DFT results

Q: What does r²SCAN give for La₆CrSn₂S₁₄ [P1, no. 1]?
A: The calculated least direct gap is 0.89 eV and the calculated band gap with spin-orbit coupling is 0.85 eV.